{"formula": "Co2CsO4", "sg": "I-4", "xc": "r²SCAN+U", "volume of the unit cell (Z = 2) [Å³]": 273.0}
{"formula": "Cs2SSeTe", "sg": "Cc", "xc": "MACE-MPA-0 (machine-learned potential)", "volume of the unit cell [Å³]": 877.0, "number of formula units Z": 4}
{"formula": "Fe2SSe", "sg": "Pmc21", "xc": "LDA", "volume of the unit cell [Å³]": 99.65, "number of formula units Z": 2}
{"formula": "8H-SZn", "xc": "HSE06", "volume of the unit cell (Z = 8) [Å³]": 319.4}
{"formula": "KO3Ru", "sg": "P63/mmc", "xc": "r2SCAN", "volume of the unit cell (30 atoms) [Å³]": 377.4}
{"formula": "C6H3Cl2NO2", "sg": "P21/m", "xc": "HSE06+D3(BJ)", "volume of the unit cell (28 atoms) [Å³]": 362.5}
{"formula": "B2GaN4Sc", "sg": "I-4m2", "xc": "PET-OMAD-S (machine-learned potential)", "remark": "doubtful: it relaxed to a cell whose proportions differ from the given one's by over 8%", "volume of the unit cell [Å³]": 151.8, "number of atoms in the cell": 16}
{"formula": "3R-NbS2", "sg": "R3m", "xc": "PBE+D3(BJ)", "volume of the unit cell (hexagonal axes, 9 atoms) [Å³]": 166.1}
{"formula": "AlPtSr2", "sg": "R3m", "xc": "r2SCAN", "volume of the unit cell (hexagonal axes, 12 atoms) [Å³]": 409.0}
{"formula": "HgLi4N2", "sg": "R-3m", "xc": "r2SCAN", "volume of the unit cell (hexagonal axes, Z = 3) [Å³]": 230.3}
{"formula": "F12K5Np2", "sg": "C2/m", "xc": "r2SCAN", "volume of the unit cell [Å³]": 715.2, "number of atoms in the cell": 38}
{"formula": "Al5Cu4Ru", "sg": "P4/mmm", "xc": "r²SCAN+rVV10", "volume of the unit cell [Å³]": 129.5, "number of atoms in the cell": 10, "volume per atom [Å³]": 12.95}
{"formula": "AlF4Rb", "sg": "P4/mmm", "xc": "r2SCAN", "volume of the unit cell [Å³]": 83.88, "number of atoms in the cell": 6}
{"formula": "Co3IrRu", "sg": "Imm2", "xc": "PBEsol", "volume of the unit cell [Å³]": 115.7, "number of formula units Z": 2}
{"formula": "AsHfLaO6", "sg": "P21/c", "xc": "r²SCAN+rVV10", "volume of the unit cell (Z = 4) [Å³]": 474.5, "volume per atom [Å³]": 13.18}
{"formula": "Al2MgSe4", "sg": "P-42m", "xc": "r2SCAN", "volume of the unit cell (7 atoms) [Å³]": 176.6}
{"formula": "spinel ZnIn2O4", "sg": "Fd-3m", "xc": "PBE+D3(BJ)", "volume of the unit cell [Å³]": 734.4, "number of atoms in the cell": 56, "volume per atom [Å³]": 13.11}
{"formula": "In3Al2Ga2P2As5", "sg": "Cm", "xc": "r2SCAN", "volume of the unit cell (Z = 2) [Å³]": 682.2}
{"formula": "HgMn6Se7", "sg": "I-4m2", "xc": "PBEsol", "volume of the unit cell [Å³]": 703.6, "number of formula units Z": 2}
{"formula": "Br9Mo2Na3", "sg": "Cm", "xc": "r²SCAN+rVV10", "volume of the unit cell (Z = 2) [Å³]": 785.1, "volume per atom [Å³]": 28.04}
{"formula": "Al3CO4Sc", "sg": "R3m", "xc": "r2SCAN", "volume of the unit cell (hexagonal axes, 27 atoms) [Å³]": 280.3}
{"formula": "AuLi2S2", "sg": "I4/mmm", "xc": "rev-vdW-DF2", "volume of the unit cell [Å³]": 184.3, "number of atoms in the cell": 10, "volume per atom [Å³]": 18.43}
{"formula": "CsGeIO6", "sg": "P312", "xc": "LDA", "volume of the unit cell [Å³]": 147.4, "number of atoms in the cell": 9}
{"formula": "B6Lu2Mg", "sg": "P6/mmm", "xc": "TM", "volume of the unit cell [Å³]": 94.54, "number of formula units Z": 1}